[r²SCAN] MnRu3Ir12 [P4/mmm]: N(EF) with SOC = 0.85 per eV per atom, cohesion energy calculated with SO coupling = 6.24 eV per atom
[r²SCAN] Mg3ZnSn3 [Cmmm]: N(EF) with SOC = 0.36 per eV per atom
[r2SCAN+rVV10] BaIrGeBi [P4/nmm]: N(EF) with SOC = 0.33 per eV per atom
[r²SCAN] Ti2CoPt9 [P4/mmm]: N(EF) with SOC = 0.59 per eV per atom, cohesion energy calculated with SO coupling = 5.68 eV per atom
[r²SCAN] Y2ScPt2In3 [Amm2]: N(EF) with SOC = 0.50 per eV per atom
[r²SCAN] YPd2Sn [Fm-3m]: N(EF) with SOC = 0.46 per eV per atom
[r²SCAN] Sc8PTe3S3 [R-3m]: N(EF) with SOC = 0.37 per eV per atom
[r²SCAN] Ba2Pd6AuB [R-3m]: N(EF) with SOC = 0.21 per eV per atom
[r²SCAN] ScHf3Pt12 [P4/mmm]: N(EF) with SOC = 0.27 per eV per atom, cohesion energy calculated with SO coupling = 6.37 eV per atom
[r²SCAN] Ce5ThP6 [C2/m]: N(EF) with SOC = 0.67 per eV per atom
[r²SCAN] CeMgSn [Pnma]: N(EF) with SOC = 0.39 per eV per atom
[r²SCAN] Pa2Ni3ZnGe4 [P-4m2]: N(EF) with SOC = 0.45 per eV per atom
[r²SCAN] Mn2PdPt5 [Pbam]: N(EF) with SOC = 0.78 per eV per atom
[r2SCAN+rVV10] MnAuTe4 [C2/m]: N(EF) with SOC = 0.38 per eV per atom
[r²SCAN] Sr2Rh3IrAs4 [P-4m2]: N(EF) with SOC = 0.52 per eV per atom
[r²SCAN] Ba6Au2In [Immm]: N(EF) with SOC = 0.79 per eV per atom